Sc2Mg8Ag (space group P4/mmm) by DFT-r2SCAN -> avg. Bader vol. (Sc) 17.8 Å^3, avg. Bader vol. (Mg) 19.7 Å^3, avg. Bader vol. (Ag) 56.4 Å^3
Rh5IrGa6 (space group Immm) by DFT-r2SCAN -> avg. Bader vol. (Rh) 16.2 Å^3, avg. Bader vol. (Ir) 18.5 Å^3, avg. Bader vol. (Ga) 10.6 Å^3
Fe$_{2}$GaInRh$_{2}$Ti$_{2}$ (space group No. 115) by DFT-r2SCAN -> avg. Bader vol. (Ti) 9.9 Å^3, avg. Bader vol. (Fe) 13.7 Å^3, avg. Bader vol. (Rh) 19.3 Å^3, avg. Bader vol. (In) 16.6 Å^3, avg. Bader vol. (Ga) 13.2 Å^3
IO$_{6}$RbTi (space group No. 149) by DFT-r2SCAN -> avg. Bader vol. (Rb) 27.1 Å^3, avg. Bader vol. (Ti) 7.0 Å^3, avg. Bader vol. (I) 8.6 Å^3, avg. Bader vol. (O) 16.0 Å^3
As$_{2}$AuSn$_{3}$ (space group No. 71) by DFT-r2SCAN -> avg. Bader vol. (Au) 26.2 Å^3, avg. Bader vol. (Sn) 21.4 Å^3, avg. Bader vol. (As) 25.3 Å^3
Li2SnF6 (space group P42/mnm) by DFT-r2SCAN -> avg. Bader vol. (Li) 3.0 Å^3, avg. Bader vol. (Sn) 9.2 Å^3, avg. Bader vol. (F) 14.2 Å^3
AsCCs$_{2}$MnO$_{7}$ (space group No. 11) by r²SCAN+U -> avg. Bader vol. (Cs) 34.4 Å^3, avg. Bader vol. (Mn) 9.8 Å^3, avg. Bader vol. (C) 3.4 Å^3, avg. Bader vol. (As) 8.4 Å^3, avg. Bader vol. (O) 17.1 Å^3
CaPt$_{2}$Si$_{2}$Zn (space group No. 164) by DFT-r2SCAN -> avg. Bader vol. (Ca) 13.7 Å^3, avg. Bader vol. (Pt) 25.5 Å^3, avg. Bader vol. (Zn) 10.9 Å^3, avg. Bader vol. (Si) 14.8 Å^3
EuHgPt$_{4}$ (space group No. 216) by DFT-r2SCAN -> avg. Bader vol. (Eu) 16.5 Å^3, avg. Bader vol. (Pt) 18.6 Å^3, avg. Bader vol. (Hg) 20.3 Å^3
BaCa$_{2}$Zn$_{2}$ (space group No. 65) by DFT-r2SCAN -> avg. Bader vol. (Ba) 43.0 Å^3, avg. Bader vol. (Ca) 25.5 Å^3, avg. Bader vol. (Zn) 36.8 Å^3
C10H20CdN10O10 (space group P-1) by r²SCAN+rVV10 -> avg. Bader vol. (Cd) 14.6 Å^3, avg. Bader vol. (C) 6.6 Å^3, avg. Bader vol. (O) 18.6 Å^3, avg. Bader vol. (N) 12.9 Å^3, avg. Bader vol. (H) 3.2 Å^3
Ac$_{4}$LiO$_{8}$Rh (space group No. 65) by DFT-r2SCAN -> avg. Bader vol. (Li) 4.0 Å^3, avg. Bader vol. (Rh) 17.4 Å^3, avg. Bader vol. (Ac) 21.4 Å^3, avg. Bader vol. (O) 14.8 Å^3